{"compound": "CuGaCr4Se8", "space_group": "F-43m", "method": "r²SCAN", "ΔE_f [eV per atom]": -0.79}
{"compound": "SrLaTe2", "space_group": "R-3m", "method": "PBEsol", "ΔE_f [eV per atom]": -1.64}
{"compound": "W4Mo", "space_group": "I4/m", "method": "r²SCAN, for the best-conducting or the mean polarisation", "remark": "above a zero of ε1 at 1.47 eV that is too damped to count", "lowest plasmon energy for the most conductive or the average polarisation [eV]": 10.47}
{"compound": "Th3Sb4", "space_group": "I-43d", "system": "electron transport", "method": "HSE06 with spin–orbit coupling", "Seebeck coefficient at 300 K and a carrier concentration of 1e+18 cm⁻³ [μV/K]": -3, "Seebeck coefficient at 300 K and a carrier concentration of 1e+19 cm⁻³ [μV/K]": -144, "Seebeck coefficient at 300 K and a carrier concentration of 1e+20 cm⁻³ [μV/K]": -63, "Seebeck coefficient at 300 K and a carrier concentration of 1e+21 cm⁻³ [μV/K]": -34}
{"compound": "ceria (CeO2)", "system": "Co in an interstitial position, in the growth environment that most promotes this defect", "method": "r²SCAN with HSE06 band edges", "remark": "further charges may be stable", "energy of formation for net charge +4 with the electron chemical potential at the VBM [eV]": -4.42, "energy of formation for net charge +3 with the electron chemical potential at the VBM [eV]": -3.83, "energy of formation for net charge +2 with the electron chemical potential at the VBM [eV]": -3.09, "energy of formation for net charge +1 with the electron chemical potential at the VBM [eV]": 0.37}
{"compound": "NaLuTe2", "space_group": "P-3m1", "method": "HSE06", "calculated band gap [eV]": 1.91}
{"compound": "ZrTaSnTe6", "space_group": "Cm", "method": "r²SCAN+rVV10", "B_0 [GPa]": 29}
{"compound": "MgGeWO6", "space_group": "P-31c", "method": "r²SCAN", "hole effective mass m_h* in the (001) plane [m0]": 5.9, "m*_h,∥c [m0]": 1.4}